Computed values

Calculations on Co5Ni6Pt (Cmmm) with DFT (r2SCAN) yield a NN Co–Co separation of 2.34 angstrom, a NN Ni–Ni separation of 2.44 angstrom, a nearest-neighbour Co–Ni distance of 2.47 angstrom and a nearest-neighbour Co–Pt distance of 2.54 angstrom.
Calculations on AlBi2Cs2Li (Ibam) with r2SCAN+rVV10 yield a nearest-neighbour Al–Bi distance of 2.82 angstrom, a nearest-neighbour Li–Bi distance of 3.02 angstrom and a nearest-neighbour Cs–Bi distance of 3.81 angstrom.
Calculations on CrNa4O4 (P-1) with r2SCAN+U yield a nearest-neighbour Cr–O distance of 1.76 angstrom and a nearest-neighbour Na–O distance of 2.28 angstrom.
With DFT (r2SCAN), we obtain for AsCMnV (P-3m1) a nearest-neighbour V–C distance of 2.07 angstrom, a nearest-neighbour Mn–C distance of 2.08 angstrom and a nearest-neighbour V–As distance of 2.53 angstrom.